First-principles data

Formula; Symmetry; Method; Result
Zr2Ni3CuAl2; P3m1; r²SCAN; ρλ figure of merit along the worst transport axis 40.8 ×10⁻¹⁶ Ω m²
orthorhombic Ni4PtGa; Imma, no. 74; r²SCAN; "ρλ figure of merit along the worst transport axis 17.3 ×10⁻¹⁶ Ω m²; charge-current spin polarization P_j 55 %"
Fe6Pd12Zn; R-3; r²SCAN; "ρλ figure of merit along the worst transport axis 14.0 ×10⁻¹⁶ Ω m²; charge-current spin polarization P_j 84 %"
tetragonal La2PdPt4Ga3; P-4m2, no. 115; r²SCAN; ρλ figure of merit along the worst transport axis 31.1 ×10⁻¹⁶ Ω m²
La2PdPt3P4; P-4m2; r²SCAN; ρλ figure of merit along the worst transport axis 50.0 ×10⁻¹⁶ Ω m²
hexagonal LaIr3Al2; P6/mmm, no. 191; r²SCAN; ρλ figure of merit along the worst transport axis 23.5 ×10⁻¹⁶ Ω m²
tetragonal WCo3; I4/mmm, no. 139; r²SCAN; "ρλ figure of merit along the worst transport axis 11.5 ×10⁻¹⁶ Ω m²; charge-current spin polarization P_j -2 %"
Sc2PtB6; Pbam; r²SCAN; ρλ figure of merit along the worst transport axis 33.4 ×10⁻¹⁶ Ω m²
tetragonal Ti3InGa2; P4/mmm, no. 123; r²SCAN; ρλ figure of merit along the worst transport axis 41.7 ×10⁻¹⁶ Ω m²
hexagonal WNiP; P-62m, no. 189; r²SCAN; ρλ figure of merit along the worst transport axis 16.2 ×10⁻¹⁶ Ω m²
Y5Pb3; P63/mcm; r²SCAN; "ρλ figure of merit along the worst transport axis 61.5 ×10⁻¹⁶ Ω m²; charge-current spin polarization P_j 42 %"
Hf2Ga; I4/mcm; r²SCAN; ρλ figure of merit along the worst transport axis 15.5 ×10⁻¹⁶ Ω m²